DFT results

Calculations on Mg1 Mn1 Si1 (P4/nmm) with r2SCAN yield an elastic tensor component C11 of 132 GPa, an elastic tensor component C12 of 33.6 GPa, an elastic tensor component C13 of 38.5 GPa, an elastic tensor component C33 of 152 GPa, an elastic tensor component C44 of 48.3 GPa and an elastic tensor component C66 of 43.0 GPa.
With r2SCAN, we obtain for O6 Sc1 Sn1 Sr2 (Fm3̄m) a modulus of the O atomic spin moment with SO coupling of 0.17 μB and a net spin moment μS from a spin-orbit calculation of 1.00 μB per formula unit.
With r2SCAN, we obtain for Ag1 Al6 Pd5 (P2/m) an elastic tensor component C46 of 0.3 GPa.
Calculations on La2Pt4Ga3Sb (P-4m2) with r2SCAN yield an antimony 5p density of states at the Fermi energy per eV per antimony atom of 0.18.
With HSE06+D3, we obtain for S1 Se1 (P1) a lowest optical-branch frequency at the BZ center (negative for an imaginary mode) of 51.24 cm^-1.
With PBEsol+DMFT at 600 K with a fixed double counting, we obtain for Dy3 Ni1 Si2 (Pnma) (remark: 4f levels left out) a DMFT magnetic-ion character of the band-edge states (lesser of the two edge values, 0 if there is no gap or a broad band defines it) of 0.00 %.
Calculations on Y5RuGe2 (Pnma) with r2SCAN yield a magnitude of the Ge quadrupole coupling constant of 23.2 MHz and a Ge NQR frequency ν_NQR (highest line) of 3.82 MHz.
Calculations on CrFe4Co (F-43m) with r2SCAN+rVV10 yield a volume per atom of 12 A^3/atom.
Calculations on Zn2AsCl (I-42d) with r2SCAN+SOC yield a magnitude of the valence-band spin splitting of 28 meV and a CB spin splitting of 0.00 meV.
Calculations on Co1 F2 Mn1 O2 (Cmmm) (on the lattice of CrMnO2F2) with rVV10 yield a calculated energy band gap of 0.0 eV.
Calculations on Sc interstitial migration in Sc2 Te3 (Fddd) (ion charge: 3, path: the easiest) with HSE06 on a learned potential's paths yield a migration barrier Em of 1.91 eV.
With r2SCAN, we obtain for Ca3 Ga4 Zn4 (Immm) a 3d orbital population per Zn atom (occupied states) of 10, a band center ε_3d − EF of occupied Zn states of -7.42 eV, a 4s orbital population per Ga atom (occupied states) of 1.5, a band center ε_4s − EF of occupied Ga states of -6.34 eV, a 4p orbital population per Ga atom (occupied states) of 3.3 and a band center ε_4p − EF of occupied Ga states of -2.19 eV.